First-principles data

When SnInMg2 (P4/mmm) is calculated with r²SCAN, the volume is 23.1 Å³/atom. We ran r²SCAN+rVV10 on Cu3SbTe4 (I-42m) and found that its volume is 27.4 Å³/atom. When Al4TiC4 (P-3m1) is calculated with r²SCAN, the volume is 11.1 Å³/atom. We ran r²SCAN on InCu5Sc12 (Immm) and found that its volume is 20.6 Å³/atom. When CdGeAsP (I212121) is calculated with HSE, the volume is 23.8 Å³/atom. When La4YSc3O12 (P-1) is calculated with GGA-PBEsol, the volume is 13.6 Å³/atom. We ran GGA-PBEsol on Au7Mn (I4/mmm) and found that its volume is 16.8 Å³/atom. We ran PET-OMat-S (machine-learned potential) on Ru2CoAgAl6 (Amm2) and found that its volume is 14.1 Å³/atom.